Compound & Symmetry & Theory & Result \\
\hline
Ni3VSb2(PO4)6 & R3 & r²SCAN+U & energy above the convex hull 122 meV per atom; density ρ 3.78 g cm⁻³; formation energy E_f calculated with spin–orbit coupling (SOC) -2.041 eV atom⁻¹ \\
Sr3MgGe2 & Ibam & r²SCAN & theoretical direct gap Eg^dir 0.76 eV \\
LiIn2PaTe4 & P2/m & r²SCAN+rVV10 & intraband plasma frequency 0.29 eV; root-mean-square Fermi velocity 1.05 ×10⁵ m/s; bulk resistivity × electron mean free path 748 ×10⁻¹⁶ Ω m²; minimum plasma frequency 0.18 eV; ωp,max 0.41 eV; ρλ product along the best axis 433 ×10⁻¹⁶ Ω m² \\
In7GeIrO8 & F-43m & r²SCAN & conduction-band effective mass 0.14 mₑ \\